monoclinic Y2Cd3Si2 (C2/m)
functional: r²SCAN
first-shell ⟨d⟩ at the Cd site: 3.054 Å